Simulation summary

| Formula | Space group | System | Theory | Remark | Result |
|---|---|---|---|---|---|
| rock-salt MgO | - | B-H pair ($\mathrm{B_{Mg}}$–$\mathrm{H_{i}}$) | r2SCAN | at or just beyond a band edge in HSE06 | transition level above valence band (0/-2) 5.87 eV |
| Zr$_{2}$N$_{2}$Se | P6$_{3}$/mmc | As-for-Se substitution ($\mathrm{As_{Se}}$) | r2SCAN with HSE06 band edges | - | transition level above valence band (+1/0) 0.03 eV; transition level below conduction band (+1/0) 1.13 eV; transition level above valence band (0/-1) 0.43 eV; transition level below conduction band (0/-1) 0.73 eV |